{"formula": "amorphous zirconium-iron alloy (66.7 at.% Zr and 33.3 at.% Fe)", "xc": "r²SCAN", "remark": "a learned potential made the glass", "dens. [g cm⁻³]": 6.86}